Calculated properties

PW91 run on K2TaNbO6 (R3m) finished: unit-cell volume (hexagonal axes, 30 atoms) = 395.5 Å³